First-principles data

We ran HSEsol on WNb in No. 11 and found that its cell volume V is 65.20 Å³ and its number of formula units Z is 2. We ran r2SCAN on Y5SbBi4 in I4/m and found that its cell volume V (20 atoms) is 624.8 Å³. We ran PBEsol on BaRhInSn in R3m and found that its volume of the conventional unit cell (hexagonal axes, 12 atoms) is 330.0 Å³ and its volume per atom is 27.50 Å³. We ran PBEsol on RhGe (rhodium monogermanide) in No. 216 and found that its unit cell volume (8 atoms) is 160.4 Å³ and its volume per atom is 20.05 Å³. When CuMoO4 in P-1 is calculated with r2SCAN, the unit cell volume (Z = 4) is 306.7 Å³. When Fe2CoPdB4 in Pm is calculated with PBEsol, the unit cell volume is 66.05 Å³ and the number of formula units Z is 1. We ran PET-OMat-S (machine-learned potential) on Y5Pd2Bi in No. 140 and found that its unit cell volume is 847.5 Å³ and its number of atoms in the cell is 32. When RuNi in No. 123 is calculated with r2SCAN, the unit cell volume (2 atoms) is 24.15 Å³ and the volume per atom is 12.08 Å³. When Fe7Co5Pt2 in No. 65 is calculated with PBE, the unit-cell volume is 347.7 Å³, the number of atoms in the cell is 28 and the volume per atom is 12.42 Å³. When cubic perovskite caesium lead fluoride is calculated with PBEsol, the unit-cell volume (5 atoms) is 111.6 Å³ and the volume per atom is 22.32 Å³. When Mn2CoBi3S6 in No. 12 is calculated with HSE06 (remark: doubtful), the volume of the conventional unit cell (24 atoms) is 520.2 Å³. We ran r2SCAN on BaCaPdAg in R3m and found that its unit-cell volume (hexagonal axes) is 360.2 Å³, its number of atoms in the cell is 12 and its volume per atom is 30.02 Å³.